Task: estimate the r2SCAN+rVV10 result for Ni7PtSi8 (P-1).
Answer: work of adhesion to Cu(111) by r2SCAN+rVV10 3.25 J/m², energy of the interface with Cu(111) by r2SCAN+rVV10 0.76 J/m² and wetting ratio with Cu(111) by r2SCAN+rVV10 0.872